Ca3Au2As (P-3m1) by r2SCAN meta-GGA -> avg. Bader charge (Ca) 1.40 e, avg. Bader charge (Au) -1.23 e, avg. Bader charge (As) -1.74 e